Task: estimate the DFT-HSE06 result for V$_2$AtCl$_5$ (space group No. 6).
Answer: size of the largest magnetic moment inside any vanadium atomic sphere 1.73 Bohr magnetons